DFT results

Calculations on TiPtGa (space group P63/mmc) with PBEsol+DMFT yield an electronic heat capacity coefficient of 5.340 mJ/(mol K²).

Calculations on Hf2VS2Se4 (space group P3m1) (same cell size and shape as Hf2ZrS2Se4) with PBEsol+DMFT yield an electronic heat capacity coefficient of 89.109 mJ/(mol K²).

Calculations on VSn3S5Se3 (space group Cm) with PBEsol+DMFT yield an electronic heat capacity coefficient of 47.18 mJ/(mol K²).

With PBEsol+DMFT, we obtain for Ni5In3 (space group Cmmm) an electronic heat capacity coefficient of 17.952 mJ/(mol K²).

Calculations on CoSi (space group Pnma) with PBEsol+DMFT yield an electronic heat capacity coefficient of 4.652 mJ/(mol K²). Measurements on CoSi (B20, P213) find a Sommerfeld coefficient of 1.1 mJ/(mol K²).

Calculations on Co2Pt3Cu (space group P4/mmm) with PBEsol+DMFT yield an electronic heat capacity coefficient of 104.70 mJ/(mol K²).

Calculations on a (001) slab of TiAl8 (space group I4/mmm) (3.9 Å thick film) with PBEsol+DMFT yield an electronic heat capacity coefficient of 17.262 mJ/(mol K²).

Calculations on Fe5CoAu2N2 (space group I4/mmm) with PBEsol+DMFT yield an electronic heat capacity coefficient of 291.0 mJ/(mol K²).

With PBEsol+DMFT, we obtain for ZrNi7 (space group P-6m2) (same cell size and shape as TaNi7) an electronic heat capacity coefficient of 55.264 mJ/(mol K²).

With PBEsol+DMFT, we obtain for SrAgNiZn (space group R3m) an electronic heat capacity coefficient of 6.224 mJ/(mol K²).

With PBEsol+DMFT, we obtain for BaCu3O4 (space group Cmmm) an electronic heat capacity coefficient of 24.288 mJ/(mol K²).

With PBEsol+DMFT, we obtain for Ba2CoGa (space group R3m) (+1% uniaxial strain parallel to [11-20]) an electronic heat capacity coefficient of 11.848 mJ/(mol K²).